EuAu₃In₃ (space group Pmmn, #59); PBE+U; unit-cell volume: 338.8 Å³; number of atoms in the cell: 14
B1 rubidium chloride; PBEsol; unit-cell volume (8 atoms): 280.2 Å³; volume per atom: 35.03 Å³
CsAuBr2I (space group I4/mmm); PET-OMAD-S (machine-learned potential); unit-cell volume: 700.9 Å³; number of atoms in the cell: 20
barium metatantalate (space group P3̄1m, #162); r²SCAN; unit-cell volume: 141.2 Å³; number of atoms in the cell: 9; volume per atom: 15.69 Å³